Rb2HgO2 in I4/mmm was studied in r²SCAN, where its unit-cell volume equals 243.6 Å³ and its number of formula units Z equals 2. monoclinic AgBeGaTe3 in Cc, monoclinic was studied in r²SCAN+rVV10, where its unit cell volume equals 654.7 Å³ and its number of atoms in the cell equals 24. Within r²SCAN+rVV10, AuInBi in P63mc is found to have a cell volume V (6 atoms) of 157.2 Å³. Within r²SCAN+D3(BJ), BaSrCa2Zn2Te6 in Amm2 is found to have a volume of the unit cell of 767.7 Å³, a number of formula units Z of 2 and a volume per atom of 31.99 Å³. LaAcCu2Ge2 in P-3m1 was studied in r²SCAN, where its volume of the unit cell equals 137.9 Å³ and its number of formula units Z equals 1. Within r²SCAN, ThSn2O6 in C2/m is found to have a unit cell volume of 260.5 Å³ and a number of atoms in the cell of 18. C15 HfZn2 was studied in MS2, where its cell volume V (Z = 8) equals 375.1 Å³. Within r²SCAN+D3(BJ), monoclinic S6TiZr in Pm, monoclinic is found to have a unit cell volume of 157.3 Å³ and a number of atoms in the cell of 8. Within r²SCAN, cubic Cu4HfZn in F-43m, cubic is found to have a cell volume of 320.9 Å³ and a number of atoms in the cell of 24. Within r²SCAN, SrGaAlO4 in P1 is found to have a volume of the unit cell (28 atoms) of 394.2 Å³ and a volume per atom of 14.08 Å³. Within r²SCAN, tetragonal AgGa2Ir2 in P4/mbm, tetragonal is found to have a volume of the conventional unit cell (10 atoms) of 152.5 Å³ and a volume per atom of 15.25 Å³. Within GGA-PBEsol, hexagonal InNiY in P-62m, hexagonal is found to have a unit cell volume of 175.0 Å³, a number of formula units Z of 3 and a volume per atom of 19.44 Å³. tetragonal BiLaO2Se in I4mm, tetragonal was studied in r²SCAN+rVV10, where its cell volume (Z = 2) equals 192.3 Å³ and its volume per atom equals 19.23 Å³. cubic Hf3Sn in Pm-3n, cubic was studied in HSE06, where its unit-cell volume (Z = 2) equals 174.5 Å³. Within rVV10, trigonal STeTi in P3m1, trigonal is found to have a unit cell volume of 71.69 Å³, a number of atoms in the cell of 3 and a volume per atom of 23.90 Å³. tetragonal Cl4Cu5F in I4/mmm, tetragonal was studied in r²SCAN, where its cell volume V equals 330.6 Å³, its number of formula units Z equals 2 and its volume per atom equals 16.53 Å³.